| compound | symmetry | system | method | result |
|---|---|---|---|---|
| MnSe2 | Cmce | - | r²SCAN+rVV10 | 3d-projected local density of states at the Fermi level per eV per manganese atom 0.17; 4p-projected local density of states at the Fermi level per eV per selenium atom 0.30 |
| Ta7C6Bi2 | P-3m1 | - | r2SCAN | atomic volume 14 Å^3/atom |
| CsNaVCl6 | C2 | - | r²SCAN+U+rVV10 | V magnetic moment 0.97 Bohr magnetons |
| Er2HfS5 | Pnma | S-site Cl, Wyckoff 8d, x = 0.1, y = 0.04, z = 0.66, optimal growth conditions for forming this defect | r²SCAN with HSE06 band edges | energy of formation for net charge +1 with the electron chemical potential at the VBM -1.13 eV; energy of formation for net charge 0 with the electron chemical potential at the VBM 0.91 eV |